Calculated properties

formula  symmetry  case  method  remark  computed energy gap [eV]  observed
K3RbGe2As4  Cm  -1% uniaxial strain along [100]  r2SCAN  -  1.14  -
Y4SeS2  R-3m  (10-11) surface, 6.6 Å film  PBEsol  -  0.00  -
BaMn3(P2O7)2  P2_1/c  -  HSE06  -  5.22  -
ZnSc4Se2S  P2/m  -  HSE06  -  0.00  -
Na3SnCl6  R3  -  HSE06  -  0.97  -
Li4FeO4  P-1  -  HSE06  -  1.81  -
Cs3Nd2DyO6  C2/m  -  HSE06  4f levels left out  3.96  -
CuAlTeSe  Cc  -  r2SCAN  -  1.51  -
alpha-CuMoO4  P-1  -  HSE06  -  3.78  -
C8H6I4  P-1  at 6 GPa  SCAN  -  2.00  -
Cs2AgIrCl6  Fm-3m  -  vdW-DF3-opt2  -  0.49  -
Pt3CuNiAl3  I4mm  -2% biaxial strain in the (100) plane  r2SCAN  -  0.00  -
AsTeSe2  P1  -  r2SCAN+D4  -  0.93  -
C12H10N2O4SZn  C2/c  -  HSE06  -  3.16  -
K5OBrCl2  Immm  -  HSE06  -  2.40  -
FePd6Cu2  Fmmm  -  HSE06  -  0.00  -
In2AlAs2Sb  I-4m2  at 1.5 GPa  HSE06  -  0.90  -
BaLaCrO4  I4mm  -  HSE06  -  3.82  -
AsI3  R-3  -  HSE06, corrected for spin-orbit coupling  -  2.94  band gap 2.31 eV (90 K, indirect, optical absorption)
VWCrMn  F-43m  -  r2SCAN  -  0.00  -
LaAuZn2Ga  I4mm  -  LDA  -  0.00  -
Au2Al2S3Se  C2  on the lattice of Ag2Al2S3Se  M06-SX  -  2.89  -
NaSrHfNbO6  F-43m  -  PBE0@PBE  -  5.11  -
Na2TlNbO4  I-42m  -  HSE06  -  4.57  -